DFT results

Crystal	Space group	Method	Energy of mixing from AlP and AlSb in the F-43m structure [meV/atom]
Al2SbP	P-4m2	WC	67.79